Cs$_{4}$ClF$_{3}$ (space group Pm-3m, cubic) was studied in DFT-PBEsol (remark: doubtful: the cell and its end members may not have kept one structure), where its energy of mixing from CsF and CsCl in the Fm-3m structure equals 84.71 meV/atom.